| crystal | symmetry | system | functional | result |
|---|---|---|---|---|
| Ti3HfSSe7 | Cm | - | rVV10 | density of states within about 0.4 eV of the Fermi level 0.339 states/eV per atom |
| indium aluminum arsenide (In3AlAs4) | No. 166 | - | GGA-PBEsol | density of states within about 0.4 eV of the Fermi level 0.460 states/eV per atom |
| Sr-Mg-In-Al compound SrMgIn2Al | No. 119 | neutral strontium antisite on the indium site (SrIn), supercell size: 25 atoms | N12 | density of states within about 0.4 eV of the Fermi level 0.387 states/eV per atom |
| scandium bismuth ruthenium oxide (ScBi3Ru2O9) | No. 12 | - | rMS-RPBEl | density of states within about 0.4 eV of the Fermi level 0.313 states/eV per atom; spin polarisation near the Fermi level -57.18 %; largest spin moment on one atom 0.848 μB |
| titanium tantalum aluminum carbide (TiTa2AlC2) | No. 194 | - | HSE | density of states within about 0.4 eV of the Fermi level 0.230 states/eV per atom |
| zirconium niobium carbide (Zr4NbC5) | No. 139 | tungsten incorporated on the zirconium sublattice (WZr) (site 2 of 2), W doping level: 12.5% | r2SCAN+rVV10 | density of states within about 0.4 eV of the Fermi level 0.266 states/eV per atom |
| Hf-Nb-Ru-Ir compound Hf3Nb3Ru4Ir2 | No. 123 | - | DFT-LDA | density of states within about 0.4 eV of the Fermi level 0.982 states/eV per atom |
| Ti6Co5Pd | Immm | - | r²SCAN | density of states within about 0.4 eV of the Fermi level 0.805 states/eV per atom; spin polarisation near the Fermi level 37.81 %; largest spin moment on one atom 1.499 μB |